Simulation summary

C₁₂H₁₃CdCl₂N₅ in P-1; r2SCAN+rVV10; electron mass (along a) 1.7 m_e; electron mass (at 8° from c) 47 m_e
C₁₃H₉CdN₅S₅ in P-1; r2SCAN+rVV10; elastic constant (C24) -1.1 GPa; elastic constant (C25) 0.3 GPa; elastic constant (C26) -3.0 GPa; elastic constant (C34) 0.3 GPa; elastic constant (C35) -1.9 GPa; elastic constant (C36) 0.8 GPa
SrSeO₃ in P2₁/m, Oᵢ, at the defect's most favorable μ limit; r2SCAN with HSE06 band edges; formation energy with Fermi level in mid gap 2.05 eV
Li₃OsCl₈ in C222; r²SCAN; energy above hull 41 meV/atom; cohesive energy 3.24 eV/atom; density 2.97 g/cm³; formation energy with spin-orbit coupling -1.305 eV/atom
KRb₃Cl₄F₄ in Amm2, +5.4% [001]/[100] shear strain; MACE-MPA-0 (machine-learned potential); lowest optical phonon at the zone centre (negative if imaginary) 52.09 cm⁻¹
CuScSnS₃ in Cmc2₁; HSE06; volume 20.5 Å³ per atom
SiS2-type BeBr₂; r2SCAN+rVV10; hole mass (along a) 2.2 m_e; hole mass (along c) 2.4 m_e; hole mass (along b) 14 m_e
Ca2Ir3Sn in R-3m; r²SCAN; electrons per atom (filled shells, Ir 5d) 8.3; band centre from the Fermi level (filled shells, Ir 5d) -2.34 eV; electrons per atom (filled shells, Sn 5s) 1.4; band centre from the Fermi level (filled shells, Sn 5s) -8.43 eV; electrons per atom (filled shells, Sn 5p) 3.0; band centre from the Fermi level (filled shells, Sn 5p) -3.82 eV